First-principles data

rev-vdW-DF2 run on hcp Ho finished: unit-cell volume (2 atoms) = 60.16 Å³
r2SCAN meta-GGA run on ReMnRa2O6 (space group #187) finished: unit cell volume = 277.4 Å³, number of formula units Z = 2
r2SCAN+rVV10 run on ZrNa2Br6 (space group #162) finished: volume of the unit cell = 264.2 Å³, number of formula units Z = 1
r2SCAN+U run on CoFrO2 (space group #63) finished: unit cell volume (16 atoms) = 373.6 Å³, volume per atom = 23.35 Å³
DFT (PBEsol) run on rock-salt PbSe (space group Fm-3m) finished: unit cell volume = 226.6 Å³, number of atoms in the cell = 8, volume per atom = 28.33 Å³
PET-OMAD-S (machine-learned potential) run on Zn2SiO4-V (space group Imma) finished: volume of the unit cell (56 atoms) = 554.5 Å³
r2SCAN+rVV10 run on Ni2CuAuS8 (space group C2/m) finished: unit cell volume (24 atoms) = 416.7 Å³
DFT (PBEsol) run on GaB2NSb2 (space group P3m1) finished: cell volume = 96.78 Å³, number of atoms in the cell = 6
DFT (PBE) run on InCsOS (space group #25) finished: unit cell volume = 111.4 Å³, number of atoms in the cell = 4, volume per atom = 27.85 Å³
r2SCAN meta-GGA run on Mg2CaSb2 (space group #164) finished: cell volume (Z = 1) = 142.4 Å³
DFT (PBEsol) run on AlRuHf4 (space group #97) finished: volume of the conventional unit cell = 229.1 Å³, number of formula units Z = 2, volume per atom = 19.09 Å³
PET-OMAD-S (machine-learned potential) run on Sr2BN2I (space group #166) finished: conventional cell volume (hexagonal axes) = 407.8 Å³, number of atoms in the cell = 18, volume per atom = 22.66 Å³
r2SCAN meta-GGA run on Ag5Sc (space group #189) finished: cell volume = 107.1 Å³, number of formula units Z = 1
r2SCAN meta-GGA run on tetragonal CaSi2 finished: volume of the unit cell = 245.9 Å³, number of atoms in the cell = 12
r2SCANh run on ZnCu23As7PoS32 (space group #8) finished: conventional cell volume (Z = 2) = 2362 Å³
r2SCAN meta-GGA run on bcc Ag finished: unit-cell volume (2 atoms) = 34.99 Å³, volume per atom = 17.50 Å³
DFT (PBEsol) run on NiCo5PdPt5 (space group #8) finished: unit cell volume = 309.3 Å³, number of formula units Z = 2, volume per atom = 12.89 Å³
DFT-LDA run on Au2Pb (space group Fd-3m) finished: unit cell volume (24 atoms) = 490.4 Å³
HSE06 hybrid DFT run on AlIn3P2As2 (space group #8) finished: unit cell volume (16 atoms) = 408.7 Å³, volume per atom = 25.54 Å³
DFT (PBEsol) run on Sn2IrMg (space group #63) finished: cell volume V = 322.6 Å³, number of atoms in the cell = 16
GFN1-xTB (tight binding) run on Cu (space group #139) finished: unit-cell volume = 28.27 Å³, number of atoms in the cell = 2
SevenNet-0 (machine-learned potential) run on Pd6Pt2In (space group Immm) finished: unit cell volume = 290.1 Å³, number of atoms in the cell = 18
vdW-DF-cx run on AlY3N (space group #221) finished: conventional cell volume = 107.0 Å³, number of atoms in the cell = 5, volume per atom = 21.39 Å³
MACE-MPA-0+D3(BJ) (machine-learned potential) run on ordered Cd0.5Zn0.5S (space group #186) finished: unit cell volume (8 atoms) = 178.1 Å³